Calculated properties

r2SCAN run on Li2O (space group I4_1/amd) finished: cell volume V (12 atoms) = 128.6 Å³, volume per atom = 10.72 Å³
PET-OMat-S (machine-learned potential) run on RbAu3BrICl2 (space group P4/mmm) (remark: doubtful: it relaxed to a cell whose proportions differ from the given one's by over 8%) finished: unit cell volume = 253.4 Å³, number of atoms in the cell = 8
PET-OMat-S (machine-learned potential) run on Zr3TiSnAl3 (space group Pm) finished: unit cell volume (8 atoms) = 155.0 Å³
r²SCAN+rVV10 run on Ra3ScPo2S3 (space group P6_3/mcm) finished: unit cell volume = 604.6 Å³, number of atoms in the cell = 18
LDA run on Cr3Si-type Nb3Si finished: volume of the unit cell = 127.1 Å³, number of formula units Z = 2
r2SCAN run on chalcopyrite CdSiAs2 finished: unit cell volume (Z = 4) = 383.0 Å³, volume per atom = 23.94 Å³
PBEsol run on SnHfSiO6 (space group P1) finished: unit cell volume (Z = 1) = 139.5 Å³, volume per atom = 15.50 Å³
PET-OMat-S (machine-learned potential) run on VWO5 (space group I4mm) finished: volume of the conventional unit cell = 245.3 Å³, number of atoms in the cell = 14